Simulation summary

We ran PBEsol on Cd4Se2STe (Cm) (remark: doubtful: it relaxed to a cell whose proportions differ from the given one's by over 8%) and found that its cell volume is 459.9 Å³ and its number of formula units Z is 2.

When CoNb2O6 (P42/mnm) is calculated with r2SCAN+U, the unit cell volume (18 atoms) is 206.5 Å³ and the volume per atom is 11.47 Å³.